Calculated properties

When Cu5Cr2O2(PO4)4 in C2, monoclinic is calculated with r2SCAN+U shifted to the HSE06 gap, the n (λ = 589 nm, E nearly ⊥ bc) is 1.89, the RI at 589 nm (along b) is 1.98 and the n (λ = 589 nm, E at 9° to c) is 2.04.
When Ac4BiTe3 in I4/mmm, tetragonal is calculated with r2SCAN+rVV10, the computed E_gap with SO coupling is 0.00 eV.
When Tl3MnIn3Cl8 in R-3m, rhombohedral is calculated with HSE06, the maximum absolute local magnetic moment on Mn (atomic-sphere integration) is 4.53 Bohr magnetons.
We ran r²SCAN on Ba2AgAu2 in C2/m, monoclinic and found that its average QTAIM charge of Ba is 1.27 e, its average QTAIM charge of Ag is -0.46 e and its average QTAIM charge of Au is -1.04 e.